ordered Si0.5Ge0.5 (space group P63mc, no. 186) by DFT-LDA → unit cell volume (8 atoms) 164.7 Å³
B2 TiCo by PET-OMat-S (machine-learned potential) → volume of the conventional unit cell (Z = 1) 26.54 Å³
WP (space group P-6m2, no. 187) by PET-OMAD-S (machine-learned potential) → volume of the conventional unit cell 28.49 Å³, number of formula units Z 1
BeCe2As2Te (space group P-6m2, no. 187) by CHGNet 0.3.0 (machine-learned potential) (remark: doubtful: it relaxed to a cell whose proportions differ from the given one's by over 8%) → conventional cell volume (Z = 1) 184.0 Å³, volume per atom 30.67 Å³